formula & symmetry & method & result \\
\hline
Cl$_4$CuGaP$_2$ & Ccce, no. 68 & r2SCAN+rVV10 & Cl 3p orbital occupancy per atom 5.4; Cl 3p-band center vs. VBM (occupied states) -2.79 eV \\
Cu2TeS & R3m & r²SCAN & S 3p orbital occupancy per atom 4.9; occupied S 3p band center relative to the Fermi level -3.60 eV \\
yttrium scandium telluride Y$_2$ScTe & Amm2, no. 38 & r2SCAN+rVV10 & Y 4d orbital occupancy per atom 2.3; occupied Y 4d band center relative to the Fermi level -1.48 eV; Sc 3d orbital occupancy per atom 1.8; occupied Sc 3d band center relative to the Fermi level -1.17 eV; Te 5s orbital occupancy per atom 1.6; occupied Te 5s band center relative to the Fermi level -12.72 eV \\
intermetallic LuIrSn & P-62m, no. 189 & r²SCAN & Lu 5d orbital occupancy per atom 2.2; occupied Lu 5d band center relative to the Fermi level -2.88 eV; Lu 4f orbital occupancy per atom 14; occupied Lu 4f band center relative to the Fermi level -4.68 eV; Ir 5d orbital occupancy per atom 8.1; occupied Ir 5d band center relative to the Fermi level -2.57 eV \\
intermetallic TiNbWIr & F-43m, no. 216 & r²SCAN & Ti 3d orbital occupancy per atom 2.8; occupied Ti 3d band center relative to the Fermi level -2.46 eV; Nb 4d orbital occupancy per atom 4.2; occupied Nb 4d band center relative to the Fermi level -3.20 eV; W 5d orbital occupancy per atom 5.2; occupied W 5d band center relative to the Fermi level -2.26 eV \\
Ca$_4$La$_2$O$_2$Sb$_3$ & I4/mmm, no. 139 & r2SCAN+rVV10 & Sb 5p orbital occupancy per atom 4.5; occupied Sb 5p band center relative to the Fermi level -2.73 eV; O 2p orbital occupancy per atom 5.2; occupied O 2p band center relative to the Fermi level -5.01 eV \\
intermetallic YNiAl & Pbcm, no. 57 & r²SCAN & Y 4d orbital occupancy per atom 2.1; occupied Y 4d band center relative to the Fermi level -2.03 eV; Ni 3d orbital occupancy per atom 8.9; occupied Ni 3d band center relative to the Fermi level -2.04 eV; Al 3p orbital occupancy per atom 2.4; occupied Al 3p band center relative to the Fermi level -3.00 eV \\
lanthanum rhodium antimonide La$_4$RhSb & C2/c, no. 15 & r²SCAN & Sb 5s orbital occupancy per atom 1.5; occupied Sb 5s band center relative to the Fermi level -9.47 eV; Sb 5p orbital occupancy per atom 3.6; occupied Sb 5p band center relative to the Fermi level -2.80 eV \\
ordered NiGe$_{0.5}$Si$_{0.5}$ & P2$_1$/m, no. 11 & r²SCAN & Si 3p orbital occupancy per atom 2.9; occupied Si 3p band center relative to the Fermi level -4.56 eV \\
Ag6Ga5 & C2/m & r²SCAN & Ag 4d orbital occupancy per atom 9.8; occupied Ag 4d band center relative to the Fermi level -5.27 eV; Ga 4s orbital occupancy per atom 1.3; occupied Ga 4s band center relative to the Fermi level -6.15 eV; Ga 4p orbital occupancy per atom 2.2; occupied Ga 4p band center relative to the Fermi level -3.86 eV \\
intermetallic Ba$_3$Ag$_3$In$_8$ & C2/m, no. 12 & r²SCAN & In 5p orbital occupancy per atom 2.3; occupied In 5p band center relative to the Fermi level -2.44 eV \\
BaInO$_6$SrW & C2/c, no. 15 & r2SCAN+U & W 5d orbital occupancy per atom 3.2; W 5d-band center vs. VBM (occupied states) -5.26 eV; O 2p orbital occupancy per atom 5.1; O 2p-band center vs. VBM (occupied states) -4.09 eV \\
intermetallic CoCu$_2$Al$_7$ & P4/mnc, no. 128 & r²SCAN & Co 3d orbital occupancy per atom 8.1; occupied Co 3d band center relative to the Fermi level -2.34 eV; Cu 3d orbital occupancy per atom 9.7; occupied Cu 3d band center relative to the Fermi level -4.39 eV; Al 3p orbital occupancy per atom 2.2; occupied Al 3p band center relative to the Fermi level -4.33 eV \\
intermetallic TaNbCrRu & F-43m, no. 216 & r²SCAN & Ru 4d orbital occupancy per atom 7.2; occupied Ru 4d band center relative to the Fermi level -3.60 eV \\
bismuth iron chromium oxide Bi$_3$FeCr$_2$O$_{12}$ & C2/c, no. 15 & r2SCAN+U & Cr 3d orbital occupancy per atom 3.9; Cr 3d-band center vs. VBM (occupied states) -4.21 eV; O 2p orbital occupancy per atom 4.8; O 2p-band center vs. VBM (occupied states) -2.65 eV \\
hafnium ruthenium nitride Hf$_3$RuN & Cmcm, no. 63 & r²SCAN & Hf 5d orbital occupancy per atom 2.7; occupied Hf 5d band center relative to the Fermi level -2.47 eV; Ru 4d orbital occupancy per atom 7.3; occupied Ru 4d band center relative to the Fermi level -2.53 eV; N 2p orbital occupancy per atom 4.1; occupied N 2p band center relative to the Fermi level -5.08 eV \\
lanthanum titanium arsenide LaTiAs & P4/nmm, no. 129 & r²SCAN & La 5d orbital occupancy per atom 2.3; occupied La 5d band center relative to the Fermi level -1.93 eV; La 4f orbital occupancy per atom 0.2; occupied La 4f band center relative to the Fermi level -1.57 eV; Ti 3d orbital occupancy per atom 2.9; occupied Ti 3d band center relative to the Fermi level -1.20 eV \\
ordered CaIn$_{2.5}$Ga$_{0.5}$ & I4/mmm, no. 139 & r²SCAN & Ga 4p orbital occupancy per atom 2.1; occupied Ga 4p band center relative to the Fermi level -2.41 eV \\
Hg3SeS & P21/m & r2SCAN+rVV10 & Hg 5d orbital occupancy per atom 10; Hg 5d-band center vs. VBM (occupied states) -6.55 eV; Se 4p orbital occupancy per atom 4.9; Se 4p-band center vs. VBM (occupied states) -2.52 eV; S 3p orbital occupancy per atom 5.0; S 3p-band center vs. VBM (occupied states) -2.83 eV \\
C$_{20}$H$_{16}$N$_2$ & P2$_1$, no. 4 & r2SCAN+rVV10 & C 2p orbital occupancy per atom 2.8; C 2p-band center vs. VBM (occupied states) -5.65 eV; H 1s orbital occupancy per atom 0.7; H 1s-band center vs. VBM (occupied states) -6.83 eV; N 2p orbital occupancy per atom 3.1; N 2p-band center vs. VBM (occupied states) -6.74 eV \\
thallium mercury iron fluoride TlHgFeF$_6$ & P-31c, no. 163 & r2SCAN+U & Fe 3d orbital occupancy per atom 5.5; Fe 3d-band center vs. VBM (occupied states) -5.88 eV; F 2p orbital occupancy per atom 5.7; F 2p-band center vs. VBM (occupied states) -3.01 eV \\
rubidium potassium palladium selenide RbKPdSe$_2$ & Imm2, no. 44 & r2SCAN+rVV10 & Rb 4p orbital occupancy per atom 6.0; Rb 4p-band center vs. VBM (occupied states) -10.94 eV; K 3p orbital occupancy per atom 6.0; K 3p-band center vs. VBM (occupied states) -14.01 eV; Pd 4d orbital occupancy per atom 9.0; Pd 4d-band center vs. VBM (occupied states) -2.22 eV \\
bismuth gallium selenide BiGaSe$_3$ & Ama2, no. 40 & r2SCAN+rVV10 & Bi 6s orbital occupancy per atom 2.0; Bi 6s-band center vs. VBM (occupied states) -10.01 eV; Bi 6p orbital occupancy per atom 2.3; Ga 4s orbital occupancy per atom 1.1; Ga 4s-band center vs. VBM (occupied states) -7.05 eV; Ga 4p orbital occupancy per atom 1.7 \\
KReCl6 & F-43m & r2SCAN+rVV10 & K 3p orbital occupancy per atom 6.0; occupied K 3p band center relative to the Fermi level -12.59 eV; Re 5d orbital occupancy per atom 4.8; occupied Re 5d band center relative to the Fermi level -3.87 eV; Cl 3p orbital occupancy per atom 5.3; occupied Cl 3p band center relative to the Fermi level -2.78 eV \\
intermetallic MnPd$_{12}$In$_3$ & P4/mmm, no. 123 & r²SCAN & In 5p orbital occupancy per atom 1.9; occupied In 5p band center relative to the Fermi level -3.64 eV \\
CaPSbSrZn & Cmc2$_1$, no. 36 & r2SCAN+rVV10 & P 3p orbital occupancy per atom 4.9; P 3p-band center vs. VBM (occupied states) -2.19 eV \\
Gd$_2$(C$_3$H$_2$O$_6$)$_3$·6H$_2$O & R32, no. 155 & r2SCAN+rVV10 & Gd 5d orbital occupancy per atom 1.1; Gd 5d-band center vs. VBM (occupied states) -4.02 eV; Gd 4f orbital occupancy per atom 7.0; Gd 4f-band center vs. VBM (occupied states) -2.45 eV; H 1s orbital occupancy per atom 0.4; H 1s-band center vs. VBM (occupied states) -7.10 eV \\
intermetallic ScHfZrAl & Pmmm, no. 47 & r²SCAN & Al 3p orbital occupancy per atom 2.5; occupied Al 3p band center relative to the Fermi level -2.29 eV \\
lanthanum rhodium copper antimonide La$_2$RhCu$_3$Sb$_4$ & P-4m2, no. 115 & r²SCAN & La 5d orbital occupancy per atom 2.2; occupied La 5d band center relative to the Fermi level -2.69 eV; La 4f orbital occupancy per atom 0.2; occupied La 4f band center relative to the Fermi level -1.66 eV; Rh 4d orbital occupancy per atom 8.5; occupied Rh 4d band center relative to the Fermi level -2.22 eV \\
magnesium aluminum sulfide Mg$_{16}$Al$_{12}$S & R3m, no. 160 & r²SCAN & Al 3p orbital occupancy per atom 3.0; occupied Al 3p band center relative to the Fermi level -3.12 eV; S 3p orbital occupancy per atom 5.1; occupied S 3p band center relative to the Fermi level -3.46 eV \\
intermetallic Ti$_3$PtGa$_2$ & P4/mmm, no. 123 & r²SCAN & Ga 4p orbital occupancy per atom 2.5; occupied Ga 4p band center relative to the Fermi level -3.25 eV \\
calcium ruthenium fluoride CaRuF$_5$ & P2$_1$/c, no. 14 & r²SCAN & Ru 4d orbital occupancy per atom 6.0; Ru 4d-band center vs. VBM (occupied states) -2.34 eV; F 2p orbital occupancy per atom 5.6; F 2p-band center vs. VBM (occupied states) -5.46 eV \\